[r²SCAN+U with independent particles and HSE06's gap, at 589 nm] KCoO2 (space group I-42d), gap: HSE06, wavelength: 589, thickness: 500: index of refraction at λ = 589 nm (if hν is below the direct bandgap) = 2.12, birefringence at 589 nm (if below the direct band gap) = 0.073
[r²SCAN with independent particles and HSE06's gap, at 589 nm] rutile SnO2 (space group P4_2/mnm), gap: HSE06, wavelength: 589, thickness: 500: index of refraction at λ = 589 nm (if hν is below the direct bandgap) = 1.98, birefringence at 589 nm (if below the direct band gap) = 0.074
[r²SCAN+rVV10 with independent particles and HSE06's gap, at 589 nm] EuSO4 (space group I4_1/a), gap: HSE06, wavelength: 589, thickness: 500: index of refraction at λ = 589 nm (if hν is below the direct bandgap) = 1.77, birefringence at 589 nm (if below the direct band gap) = 0.013